Computed values

According to band alignment (HSE06, as a correction to r²SCAN), a (100) slab of ε-Ag2V4O11 in C2/m has an E_CBM − E_CBM(InP) at the HSE06 level of -1.57 eV, a hole barrier height Φh from InP (HSE06) of 2.41 eV and a minimum carrier injection barrier from InP at the lowest-energy surface in HSE06 of -1.57 eV.